First-principles data

[DFT-HSE06] Li2NiTi4O4(PO4)4 (space group No. 2): wavenumber of the most intense Raman band calculated with HSE06 = 709 cm^-1, Raman scattering efficiency of the strongest peak above 50 cm⁻¹ (HSE06) = 477.7 10⁻⁹ per cm and steradian, HSE06 Raman efficiency summed over all non-longitudinal modes above 50 cm⁻¹ = 1336.2 10⁻⁹ per cm and steradian, integrated intensity of the strongest Raman mode normalized to the total spectral area, calculated with HSE06 = 36 %, HSE06 maximum zone-center phonon frequency without the non-analytical term correction = 1180 cm^-1